Calculated properties

DFT (r2SCAN) run on Sr2Zn3AlSn4 (P-4m2, No. 115) finished: resistivity times mean free path along worst axis = 416 ×10⁻¹⁶ Ω m²
DFT (r2SCAN) run on Mg4AgZn2 (R-3m, No. 166) finished: resistivity times mean free path along worst axis = 13.4 ×10⁻¹⁶ Ω m²
DFT (r2SCAN) run on ScNiAl4 (Pmma, No. 51) finished: resistivity times mean free path along worst axis = 22.5 ×10⁻¹⁶ Ω m²
DFT (r2SCAN) run on YRuSb (Pnma, No. 62) finished: resistivity times mean free path along worst axis = 53.3 ×10⁻¹⁶ Ω m²
DFT (r2SCAN) run on Mg5In3 (Fmmm, No. 69) finished: resistivity times mean free path along worst axis = 12.6 ×10⁻¹⁶ Ω m²
DFT (r2SCAN) run on Hf3NiRhPdAl3 (P-6, No. 174) finished: resistivity times mean free path along worst axis = 107 ×10⁻¹⁶ Ω m²
DFT (r2SCAN) run on ZrNiRhPt (Pmmm) finished: resistivity times mean free path along worst axis = 18.0 ×10⁻¹⁶ Ω m², spin polarisation of current = -15 %
DFT (r2SCAN) run on Ag4Al5 (C2/m, No. 12) finished: resistivity times mean free path along worst axis = 12.5 ×10⁻¹⁶ Ω m²
DFT (r2SCAN) run on Hf2AsPS2 (Imm2, No. 44) finished: resistivity times mean free path along worst axis = 255 ×10⁻¹⁶ Ω m²
DFT (r2SCAN) run on YIr12B6 (R-3m, No. 166) finished: resistivity times mean free path along worst axis = 18.1 ×10⁻¹⁶ Ω m²
DFT (r2SCAN) run on Ru2TaAl (P4/mmm) finished: resistivity times mean free path along worst axis = 77.7 ×10⁻¹⁶ Ω m²
DFT (r2SCAN) run on BaSrIn2Sn2 (P63/mmc) finished: resistivity times mean free path along worst axis = 206 ×10⁻¹⁶ Ω m²